Calculated properties

Calculations on the Ta5Si3–Si(001) interface with r2SCAN with HSE06 band edges yield an electron Schottky barrier of 0.471 eV and a hole Schottky barrier of 0.648 eV. With r2SCAN with HSE06 band edges, we obtain for the Pt3In–c-BN(001) interface (remark: this method failed its lab check) an electron Schottky barrier of 4.02 eV and a hole Schottky barrier of 1.76 eV. With r2SCAN with hybrid band edges, we obtain for an a-Ti0.9Y0.1O1.19N0.51/SiGe3 stack (remark: a learned potential made the glass; this method failed its lab check) a conduction band offset (Ti0.9Y0.1O1.19N0.51 relative to SiGe3) of 0.331 eV and a valence band offset (hole barrier) of 1.98 eV. With r2SCAN, we obtain for In in place of Ge or Si at the interface of Ti5Si3(0001) on Si0.5Ge0.5(111) (1.88×10¹⁴ per cm²) (remark: another sort of site lies lower; an idealized interface; this method failed its lab check) an electron Schottky barrier height of 0.53 eV and a SBH for holes of 0.07 eV.